compound	space group	case	method	remark	result
M'-europium tantalate	-	at 600 K	r²SCAN	-	κ<sub>L</sub>,a 4.1 W/mK; LTC along the b-axis 3.0 W/mK; c-axis phonon thermal conductivity k<sub>ph</sub> 4.3 W/mK
Fm-3m Ag(100) on Fm-3m CdO(100)	-	-	r2SCAN+rVV10 with HSE06 band edges	this method failed a lab check: a barrier's change between two metals on one substrate	n-type Schottky barrier height -0.721 eV; p-type Schottky barrier height 1.60 eV
tetragonal Sr<sub>4</sub>As<sub>2</sub>O (001)/half-Heusler YPtSb (100)	-	-	r2SCAN+rVV10	-	interfacial work of separation 1.36 J/m²; minimum atom–atom distance between film and substrate 2.80 Å; dipole potential step across the interface -1.89 eV
Ag2GaBSe4	I-4	-	r²SCAN	-	B NQCC (absolute value) 0.024 MHz; maximum boron nuclear quadrupole resonance (NQR) frequency 0.012 MHz; V<sub>zz</sub>(Se) -22.4 ×10²¹ V/m²; electric field gradient asymmetry η at the selenium nucleus 0.92
triclinic V<sub>2</sub>Si<sub>4</sub>O<sub>11</sub>	P-1	-	r2SCAN+U	-	elastic tensor component C<sub>24</sub> -5.5 GPa; elastic tensor component C<sub>25</sub> -1.5 GPa; elastic tensor component C<sub>26</sub> 2.0 GPa; elastic tensor component C<sub>34</sub> -32.5 GPa; elastic tensor component C<sub>35</sub> -10.6 GPa; elastic tensor component C<sub>36</sub> -15.5 GPa
tetragonal Ga<sub>3</sub>Ag<sub>4</sub>Sr<sub>2</sub>Ge	P-4m2	-	r²SCAN	-	bare conduction-electron plasma energy E<sub>p</sub> 4.88 eV; minimum unscreened ħω_p over polarizations 2.64 eV; lowest plasmon energy 11.47 eV; localised surface plasmon Q factor (−ε<sub>1</sub>/ε<sub>2</sub>) for 633 nm light 1.1; α<sub>s</sub> (opaque sample) 28 %; fraction of daylight transmitted by a 10-nm-thick film 35 %
AgAlSnS4	Imma	electrons	HSE06+SOC	-	maximum PF/τ at 300 K with a Seebeck coefficient of at least 100 μV/K in magnitude 1.9 ×10¹⁰ W/(m K² s); maximum PF/τ at 600 K with a Seebeck coefficient of at least 100 μV/K in magnitude 5.1 ×10¹⁰ W/(m K² s); maximum PF/τ at 900 K with a Seebeck coefficient of at least 100 μV/K in magnitude 19 ×10¹⁰ W/(m K² s)
monoclinic Sn<sub>2</sub>Pd<sub>3</sub>Ge	P2<sub>1</sub>/m	-	r²SCAN	-	mean atoms-in-molecules (AIM) charge on Pd -0.51 e; mean atoms-in-molecules (AIM) charge on Sn 0.58 e; mean atoms-in-molecules (AIM) charge on Ge 0.38 e
RuNi2Ag	R-3m	-	r²SCAN	-	lowest Γ-point phonon frequency excluding acoustic modes (imaginary reported as negative) 67.64 cm^-1
monoclinic Hf<sub>4</sub>SeS<sub>3</sub>Te<sub>4</sub>	Cm	-	rev-vdW-DF2	-	formation energy -1.21 eV/atom
monoclinic Ag<sub>3</sub>TeSe<sub>2</sub>	P2<sub>1</sub>/m	-	r2SCAN+rVV10	-	incompressibility 42 GPa
monoclinic MgCs<sub>2</sub>GeO<sub>4</sub>	Pc	-	r²SCAN	-	m<sub>e</sub>* at 3° from a 0.39 m₀; m<sub>e</sub>* perpendicular to that axis 0.38 m₀
monoclinic Ni<sub>3</sub>Zn<sub>2</sub>O<sub>8</sub>	C2/m	-	r2SCAN+U	-	mean onsite force constant of the zinc atoms 146 N/m; mean onsite force constant of the nickel atoms 592 N/m; mean onsite force constant of the oxygen atoms 259 N/m
hexagonal HfCl<sub>2</sub>	P6<sub>3</sub>/mmc	-	r2SCAN+D4	-	interlayer sliding barrier 0.88 meV/Å²; sliding barrier ΔE<sub>slide</sub> (larger value if there are two inequivalent gaps) 0.88 meV/Å²
tetragonal AgVSi<sub>2</sub>	P4/mmm	-	HSE	-	formation energy 0.06 eV/atom
orthorhombic Cs<sub>2</sub>SrN<sub>12</sub>	Cmcm	-	r²SCAN	-	energy spacing of the two uppermost valence bands 0.00 eV
SnSi3	P-6m2	-	r²SCAN	-	lowest Γ-point phonon frequency excluding acoustic modes (imaginary reported as negative) 52.43 cm^-1
hexagonal GaV<sub>4</sub>SiC<sub>2</sub>	P-6m2	-	r²SCAN	-	volume-normalised absorption cross-section of a small spherical particle in water over 400–700 nm 13 μm²/μm³; volume-normalised absorption cross-section of a small spherical particle in water over 700–1350 nm 5.3 μm²/μm³
rhombohedral CoFe<sub>6</sub>	R-3	-	r2SCAN+SOC	-	Co orbital moment for magnetization along the c axis 0.063 μB; m<sub>orb</sub>(Co) for M ∥ a 0.069 μB
trigonal Zn<sub>3</sub>CuSc<sub>3</sub>Si<sub>2</sub>	P31m	Sn on the Si site, 1-in-6 replacement	MS-PBEl	doubtful: it includes the strain energy of another functional's geometry	substitution energy 0.51 eV
LaRh3Sb	Imma	-	r²SCAN	-	CIE L* 79; CIE 1976 a* coordinate 1; b* 5; CIE 1976 a,b chroma 5
ZrB2 on AlGaSb2(001)	-	-	r²SCAN	-	specific interfacial energy 1.91 J/m²
orthorhombic Sn<sub>4</sub>MnMg	Fmmm	-	r²SCAN	-	unit cell dimension a 9.716 Å; b-axis lattice constant 9.716 Å; cell length c 11.78 Å
orthorhombic In<sub>3</sub>Pt<sub>2</sub>Ba<sub>3</sub>	Cmcm	-	r²SCAN	-	DOS at the Fermi level 0.66 per eV per atom
tetragonal Ca<sub>11</sub>Sb<sub>10</sub>	I4/mmm	-	r2SCAN+rVV10	-	5s orbital population per Sb atom (occupied states) 1.8; occupied Sb 5s band center relative to the Fermi level -8.94 eV; 5p orbital population per Sb atom (occupied states) 4.5; occupied Sb 5p band center relative to the Fermi level -2.11 eV
orthorhombic Ac<sub>2</sub>Ba<sub>2</sub>S<sub>5</sub>	Cmce	-	r2SCAN+rVV10 shifted to the HSE06 gap	-	refractive index n (λ → ∞) 2.33; optical permittivity ε<sub>opt</sub> 5.42; refractive index at 589 nm 2.44; long-wavelength refractive-index anisotropy 0.011; birefringence at 589 nm 0.017; Abbe number 16
rhombohedral Pt<sub>4</sub>Nd<sub>3</sub>	R-3	-	r²SCAN	-	elastic tensor component C<sub>15</sub> -4.4 GPa
monoclinic InCuAgF<sub>6</sub>	C2/c	-	r²SCAN	-	effective mass of holes in a direction inclined at 12° to [10−1] 3.6 m₀; hole effective mass along b 5.2 m₀; effective mass of holes in a direction inclined at 19° to [101] 23 m₀
tetragonal CdRb<sub>2</sub>GeTe<sub>4</sub>	I-42m	-	r2SCAN+rVV10	-	V<sub>zz</sub>(Rb) 4.73 ×10²¹ V/m²; electric field gradient asymmetry η at the rubidium nucleus 0.46; Rb NQCC (absolute value) 15.3 MHz; maximum rubidium nuclear quadrupole resonance (NQR) frequency 7.91 MHz; V<sub>zz</sub>(Cd) -3.88 ×10²¹ V/m²; electric field gradient asymmetry η at the cadmium nucleus 0.00
triclinic Ta<sub>2</sub>CuO<sub>6</sub> (1 0 0)	P-1	7.3 Å thick film	GGA-PBEsol	not the ground state	surface ionisation energy 5.74 eV
tetragonal Cu<sub>9</sub>BaGe<sub>4</sub>	I4/mcm	-	r²SCAN	-	incompressibility 114 GPa
orthorhombic Rb<sub>4</sub>OICl	Cmcm	-	r2SCAN+rVV10	-	energy above the hull (EAH) 39 meV/atom; atomisation energy per atom 2.89 eV/atom; ρ 3.40 g/cm³; E<sub>form</sub> (SOC) -1.607 eV/atom